Computed values

tetragonal CrRaS<sub>2</sub> (P4/nmm), +4.5% biaxial strain in the (001) plane by DFT-PBEsol => density of states within about 0.2 eV of the Fermi level 0.222 states/eV per atom, spin polarisation near the Fermi level 94.28 %, largest spin moment on one atom 3.474 μB, magnetocrystalline anisotropy (positive for an easy axis) 0.072 meV/atom, magnetocrystalline anisotropy per volume (positive for an easy axis) 0.447 MJ/m³, orbital moment of the most magnetic element -0.026 μB